First-principles data

| Compound | Symmetry | Theory | Result |
|---|---|---|---|
| InAl₂P₃ | P6₃22, #182 | PET-OMAD-S (machine-learned potential) | unit-cell volume 211.6 Å³; number of formula units Z 2; volume per atom 17.64 Å³ |
| AlInY₆N₈ | C2/m, #12 | PBEsol | volume of the unit cell 426.8 Å³; number of formula units Z 2 |
| Cd₂CuMg₂P₃ | Imm2, #44 | r²SCAN | cell volume (16 atoms) 326.4 Å³ |
| Ca4Cd3CuO8 | I4/mmm | r²SCAN | unit cell volume (32 atoms) 439.1 Å³ |
| FeB-type NiY | Pnma, #62 | PBEsol | cell volume (Z = 4) 155.0 Å³; volume per atom 19.37 Å³ |
| Li₄AsCl | R-3m, #166 | PBEsol | volume of the conventional unit cell (hexagonal axes, 18 atoms) 339.5 Å³; volume per atom 18.86 Å³ |
| Au₅Sc | F-43m, #216 | vdW-DF3-opt2 | unit cell volume (24 atoms) 450.1 Å³; volume per atom 18.75 Å³ |
| Sc₂MnBaS₅ | Pnma, #62 | r²SCAN | cell volume 805.0 Å³; number of atoms in the cell 36; volume per atom 22.36 Å³ |